Compound	Symmetry	Case	Functional	Remark	Result	experiment
monoclinic KInO	C2/m	-	r2SCAN+rVV10	-	volume per atom 22.2 Å^3/atom	-
monoclinic C6H14O5	P2_1	-	r2SCAN+rVV10	-	mean Bader charge on carbon atoms 0.42 e; mean Bader charge on hydrogen atoms 0.25 e; mean Bader charge on oxygen atoms -1.20 e	-
rhombohedral CsNa2BiBr6	R3	(0001)-plane biaxial strain: +2.4%	HSE06+BSE	-	binding energy Eb of the lowest-energy direct exciton 1.285 eV; energy of the first bright exciton 3.392 eV; refractive index at 589 nm including excitonic effects 2.131	-
monoclinic AgAlP2O7	P2_1/c	-	r2SCAN meta-GGA	-	Pugh's ratio B/G 1.95; longitudinal wave speed cL 6.71 km/s; vt 3.70 km/s; average elastic wave velocity vm 4.13 km/s; Debye temperature 550 K; minimum lattice contribution to the thermal conductivity 1.6 W/mK	-
tetragonal ordered Al0.5In0.5Se	P4/mmm	-	r2SCAN meta-GGA	-	volume per atom 22.9 Å^3/atom	-
hexagonal Sc2CrGa3	P6_3/mmc	-	r2SCAN meta-GGA	-	Js 0.35 T; degree of spin polarisation at the Fermi energy -50 %	-
Ca on In2AsP (110)	-	-	r2SCAN meta-GGA	-	interface energy -3.47 J m-2	-
tetragonal Ba3Bi2O6	I4/mmm	-	r2SCAN meta-GGA	without LO-TO splitting	highest optical phonon frequency at Γ 571 cm^-1	-
triclinic C16H22CuN4O10	P-1	-	r2SCAN+rVV10	-	distance to the convex hull 146 meV/atom; cohesive energy Ec 4.78 eV atom⁻¹; theoretical density 1.81 g/cm3	-
NbSi2 (10-11) (P6_222)/BeSiN2 (010) (Pna2_1) interface	-	-	r2SCAN+rVV10	this method failed a lab check: work of separation	work of separation 2.16 J m-2	-
Co7Ag	Fm-3m	on the lattice of Co7Cu	r2SCAN meta-GGA	-	mean density of states in a window of roughly ±0.2 eV centred on EF 0.946 states/eV per atom; DOS spin polarization near EF -73.34 %; largest single-site spin moment (m_max) 1.903 μ_B	-
Zn2Mn3O8	P63mc	-	r2SCAN+U	-	shear modulus μ 69.4 GPa; Young's modulus E 183 GPa; ν 0.32; theoretical density 5.31 g/cm3; bulk modulus of elasticity 163 GPa; elastic anisotropy (universal index) 1.0	Zn2Mn3O8 (ordered spinel): density 5.06 g/cm³ (X-ray density)